DFT results

compound & symmetry & case & theory & phonon frequency below which 50% of the heat is carried [1/cm] & phonon frequency below which 90% of the heat is carried [1/cm] \\
\hline
BrClCr2Te2 & Pmm2, No. 25 & for T = 600 K & r2SCAN+rVV10 & 48 & 101 \\
CoO2 & C2/m, No. 12 & for T = 600 K & r2SCAN+U+rVV10 & 161 & 349 \\
Cu2O4Zn & R3m, No. 160 & for T = 300 K & r2SCAN & 64 & 169 \\
SrCo4O8 & C2/m & at 300 K & r2SCAN+U & 162 & 343 \\
ordered Ge0.5Si0.5O2 & I-4, No. 82 & for T = 300 K & r2SCAN & 84 & 183 \\
CaO6Sn2Sr & Pmc21, No. 26 & for T = 300 K & r2SCAN & 70 & 238 \\
ordered CdTe0.2Se0.8 & P3m1, No. 156 & for T = 300 K & r2SCAN+rVV10 & 28 & 79 \\
Ca2CrN3 & P-1, No. 2 & for T = 600 K & r2SCAN & 90 & 288 \\
BiGaTe & Pm, No. 6 & for T = 300 K & r2SCAN+rVV10 & 27 & 73 \\
Ru7W & P-6m2, No. 187 & for T = 300 K & r2SCAN & 135 & 203 \\
ilmenite-type CdO3Sn & - & for T = 600 K & r2SCAN & 52 & 146 \\
scheelite GdO4V & - & for T = 300 K & r2SCAN & 65 & 238 \\
Ba2InGaSe5 & Cmc21 & at 300 K & r2SCAN+rVV10 & 35 & 110 \\
BaO13Ti6 & P-1, No. 2 & for T = 300 K & r2SCAN & 51 & 221 \\